First-principles data

According to HSE06, aluminum at the germanium position in B20 RuGe has a (0/-) acceptor level above the valence band of 0.00 eV and a (0/-) acceptor level below the conduction band of 0.61 eV. According to r2SCAN+U, AlCrGeO6 (P42nm) has a plasma energy of 0.70 eV, a √⟨v_F²⟩ of 1.51 ×10⁵ m/s, a figure of merit ρ0λ of 155 ×10⁻¹⁶ Ω m², a minimum plasma frequency of 0.68 eV, a maximum Drude plasma frequency of 0.71 eV and a ρλ product along the best axis of 154 ×10⁻¹⁶ Ω m². At the r2SCAN level, Sr3Pt2Ga9 (Immm) shows a Fermi-level DOS including spin-orbit effects of 0.33 per eV per atom. According to r2SCAN, rhombohedral RbNpAs₂O₈ (R3̄) has a NV (300 K) of 1e+21 cm^-3, a separation of the two highest valence bands in the VBM spin channel of 0.29 eV and an E_VBM − E_VBM(opposite spin) of 1.01 eV. At the r2SCAN level, rhombohedral Cu₃BiCs₂F₁₂ (R3̄m) shows a net magnetization of 0.16 T and a spin polarisation P(EF) of -100 %. According to r2SCAN, LaPtAl (Pnma) has an Al 3p orbital occupancy per atom of 2.0 and an EF-referenced center of mass of the occupied Al 3p partial DOS of -2.87 eV. At the r2SCAN level, orthorhombic ZnIrRhSc (Pmmm) shows an absorption cross section per particle volume (C_abs/V) for a small sphere immersed in water, 400 to 700 nm of 14 μm²/μm³ and an absorption cross section per particle volume (C_abs/V) for a small sphere immersed in water, 700 to 1350 nm of 7.2 μm²/μm³. At the r2SCAN level, tetragonal Pd₂SrSbAs (I4/mmm) shows a Sr-4d N(EF) per eV per Sr atom of 0.26, a Pd-4d N(EF) per eV per Pd atom of 0.28, a Sb-5s N(EF) per eV per Sb atom of 0.018, a Sb-5p N(EF) per eV per Sb atom of 0.45, an As-4s N(EF) per eV per As atom of 0.066 and an As-4p N(EF) per eV per As atom of 0.51. At the PBEsol level, monoclinic Pd₃NiW (Cm) shows a bulk modulus B of 245 GPa. At the r2SCAN level, tetragonal Zn₂Gd₂SbAsO₂ (P4mm) shows a Gd-projected spin moment magnitude from a calculation with spin-orbit coupling of 6.83 μB. At the r2SCAN level, Ta2Cu3Ge (P63/mmc) shows a Fermi-level DOS including spin-orbit effects of 0.79 per eV per atom. At the r2SCAN level, the 193Ir Mössbauer effect in rhombohedral IrSr₃Rb₃O₈ (R3̄m) shows a δIS (Ir, rel. to Ir metal) of 1.18 mm/s.